| formula | space group | functional | unit cell volume (Z = 1) [Å³] |
|---|---|---|---|
| PbSSeSn | P3m1 | SevenNet-l3i5 (machine-learned potential) | 114.9 |